DFT results

At the DFT (r2SCAN) level, trigonal Al₃PAs₂ (P3m1) shows a lowest optical-branch frequency at the BZ center (negative for an imaginary mode) of 73.29 cm^-1, an average lattice thermal conductivity at 300 K of 60.56 W/mK, a lattice thermal conductivity perpendicular to the c axis at 300 K of 67.47 W/mK, a c-axis phonon thermal conductivity κ_ph at T = 300 K of 46.75 W/mK and a direction-averaged lattice contribution to the thermal conductivity at 300 K with every element isotopically pure of 60.56 W/mK.
At the hybrid DFT (HSE06) level, monoclinic Cd₂Si₂PSbAs₂ (C2) (under uniaxial strain of +1% in the [010] direction) shows a lowest optical-branch frequency at the BZ center (negative for an imaginary mode) of 51.46 cm^-1.
According to MACE-MPA-0 (machine-learned potential), MnCo5As (P4/mmm) has a lowest optical-branch frequency at the BZ center (negative for an imaginary mode) of 136.0 cm^-1.
At the DFT (r2SCAN) level, Y2PdAg (P4/mmm) shows a lowest optical-branch frequency at the BZ center (negative for an imaginary mode) of 81.27 cm^-1.